Calculated properties

Al4C2SeS (space group I-4)
functional: PBEsol, with HSE06's band energies
acoustic phonons' share of the electrons' resistance, to the nearest 5%: 5 %
momentum relaxation time of electrons: 91 fs
electron mobility from full matrix elements, along the best axis: 580 cm²/(V s)
size of the Seebeck coefficient with 10¹⁸ electrons per cm³, by that model: 300 μV/K
electrons' density-of-states mass on HSE06's bands: 0.32 mₑ
acoustic phonons' share of the holes' resistance, to the nearest 5%: 10 %